Computed values

Calculations on monoclinic V₄NaO₈ (No. 12) with r2SCAN+U yield an average volume per atom of 10.8 Å³/atom. Calculations on orthorhombic TaNa₃Se₂S₂ (No. 42) with AM05 yield an average volume per atom of 30.6 Å³/atom. Calculations on CsRbK2OI2 (I4mm) with hybrid DFT (HSE06) yield an average volume per atom of 39.6 Å³/atom. Calculations on trigonal V₂CeBaO₈ (No. 164) with DFT (r2SCAN) yield an average volume per atom of 17.9 Å³/atom. With DFT (r2SCAN), we obtain for tetragonal SnNi₄Sr₂Ge₃ (No. 115) an average volume per atom of 18.0 Å³/atom. Calculations on hexagonal FrCmTe₂ (No. 194) with r2SCAN+rVV10 yield an average volume per atom of 41.0 Å³/atom. With DFT (r2SCAN), we obtain for orthorhombic MnCaN₂ (No. 43) an average volume per atom of 12.5 Å³/atom. Calculations on triclinic Ag₂Cu₅Pd₅ (No. 2) with DFT (r2SCAN) yield an average volume per atom of 14.0 Å³/atom. Calculations on monoclinic Fe₄CsTe₄ (No. 12) with DFT (r2SCAN) yield an average volume per atom of 27.9 Å³/atom. With DFT (PBEsol), we obtain for Y3Ir (Cmcm) (at 8 GPa) an average volume per atom of 23.2 Å³/atom. With r2SCAN-L, we obtain for orthorhombic NbTi₂Ge₆ (No. 21) an average volume per atom of 16.0 Å³/atom. With DFT (PBEsol), we obtain for hexagonal YKPo₂ (No. 194) an average volume per atom of 36.9 Å³/atom. Calculations on NaAg3HfTe4 (P-43m) with M06-SX yield an average volume per atom of 32.6 Å³/atom. With DFT (r2SCAN), we obtain for ScGe2 (I41/amd) an average volume per atom of 18.4 Å³/atom. With HSE06+D3(BJ), we obtain for monoclinic Ga₅AlN₃P₃ (No. 8) an average volume per atom of 15.1 Å³/atom. Calculations on Er2Ni2Ga (Immm) with DFT (r2SCAN) yield an average volume per atom of 17.7 Å³/atom.